First-principles data

Within r²SCAN, NaHfF5 (Cmcm) is found to have a unit cell volume (28 atoms) of 401.8 Å³.
Ir5Ni (P4/mmm) was studied in GGA-PBEsol, where its cell volume V (Z = 1) equals 80.81 Å³.
Within r²SCAN, Ti₃LuH₈ (No. 221) is found to have a volume of the unit cell (12 atoms) of 94.32 Å³ and a volume per atom of 7.860 Å³.
Within r²SCAN, HfSe₂ (hafnium(IV) selenide) (No. 136) is found to have a unit-cell volume of 156.0 Å³ and a number of formula units Z of 2.
layered α-lithium aluminium oxide was studied in CHGNet 0.3.0 (machine-learned potential), where its unit cell volume (hexagonal axes, 12 atoms) equals 99.73 Å³.
ZrCu₂SeS₂ (No. 8) was studied in HSE, where its unit cell volume (Z = 4) equals 479.0 Å³ and its volume per atom equals 19.96 Å³.
BPF₆ (No. 1) was studied in r²SCAN+rVV10, where its volume of the conventional unit cell (80 atoms) equals 1122 Å³.
Pt₅Ca (No. 191) was studied in PET-OMAD-S (machine-learned potential), where its cell volume equals 106.8 Å³ and its number of atoms in the cell equals 6.
Within r²SCAN+rVV10, C₁₄H₉ClF₂O₂S (No. 2) is found to have a volume of the unit cell (58 atoms) of 638.6 Å³.
B2 NiAl (Pm-3m) was studied in r²SCAN, where its conventional cell volume equals 23.43 Å³ and its number of formula units Z equals 1.
Within vdW-DF, InCu₃ (No. 164) is found to have a volume of the conventional unit cell of 65.13 Å³ and a number of atoms in the cell of 4.
Within GGA-PBE, Mn₂LiNaS₄ (No. 6) is found to have a unit-cell volume of 176.0 Å³, a number of atoms in the cell of 8 and a volume per atom of 22.00 Å³.
Si₅GeSb₈ (No. 6) was studied in GGA-PBE, where its unit cell volume equals 464.4 Å³, its number of formula units Z equals 1 and its volume per atom equals 33.17 Å³.
Within PBE+D3(BJ), hexagonal gallium monosulfide is found to have a conventional cell volume of 171.8 Å³ and a number of atoms in the cell of 8.
Within r²SCAN+rVV10, CrCaCl₄ (No. 140) is found to have a volume of the conventional unit cell (24 atoms) of 558.5 Å³.
Within GGA-PBE, Pb4MgS4Se (Cm) is found to have a volume of the conventional unit cell of 526.0 Å³ and a number of formula units Z of 2.
Mn₂C (No. 194) was studied in TM, where its cell volume V (Z = 2) equals 52.16 Å³ and its volume per atom equals 8.693 Å³.
Within r²SCAN, TaTi₅C₅ (No. 8) is found to have a volume of the unit cell (Z = 2) of 248.2 Å³ and a volume per atom of 11.28 Å³.
Within r²SCAN, LiNaClBr (No. 25) is found to have a unit cell volume (4 atoms) of 108.1 Å³.
Within LDA, SnSSe (No. 156) is found to have a cell volume of 139.0 Å³, a number of formula units Z of 2 and a volume per atom of 23.17 Å³.
Within r²SCAN+D3, Bi4O3(BO3)2 (P21/c) is found to have a unit cell volume of 807.0 Å³ and a number of atoms in the cell of 60.
Within SevenNet-0 (machine-learned potential), Zr3As4 (I-43d) is found to have a conventional cell volume of 551.4 Å³ and a number of atoms in the cell of 28.
Within r²SCAN, Al₂NiNb (No. 225) is found to have a cell volume (16 atoms) of 229.1 Å³.
Within r²SCAN, MnIrC₃N₃ (No. 63) is found to have a unit cell volume (Z = 4) of 457.9 Å³.
Within r²SCAN+U, Ti₅Fe₁₁O₂₄ (No. 1) is found to have a unit cell volume of 416.4 Å³ and a number of formula units Z of 1.
Within PBE+D3(BJ), VHfSSe₃ (No. 156) is found to have a volume of the unit cell (12 atoms) of 251.6 Å³.
Within GGA-PBE, Cs2AgF4 (I4/mmm) is found to have a unit-cell volume of 305.3 Å³ and a number of atoms in the cell of 14.
Nb₅Se₂S₂ (No. 12) was studied in r²SCAN, where its volume of the unit cell (18 atoms) equals 324.5 Å³.
BiSbSTe₂ (No. 6) was studied in LDA, where its conventional cell volume equals 298.5 Å³ and its number of formula units Z equals 2.
zinc-blende mercury(II) telluride was studied in GGA-PBE (remark: doubtful), where its volume of the conventional unit cell (8 atoms) equals 294.9 Å³ and its volume per atom equals 36.86 Å³.
TiCs₂S₃ (No. 63) was studied in r²SCAN+rVV10, where its unit-cell volume (24 atoms) equals 735.6 Å³.
Within r²SCAN, monoclinic gallium monotelluride is found to have a volume of the conventional unit cell of 773.0 Å³ and a number of atoms in the cell of 24.